Ni (Fm-3m) by DFT-r2SCAN => D(E) averaged from about 0.4 eV below to about 0.4 eV above EF 1.155 states/eV per atom, spin polarization near EF -78.04 %, maximum local spin moment 0.841 μB [measured: ordered moment 0.6 μB (fcc, for Ni, 0 K, neutron diffraction)]
Mg4Nb4FeRu3Ni4 (P-43m) by rev-vdW-DF2 => D(E) averaged from about 0.4 eV below to about 0.4 eV above EF 0.789 states/eV per atom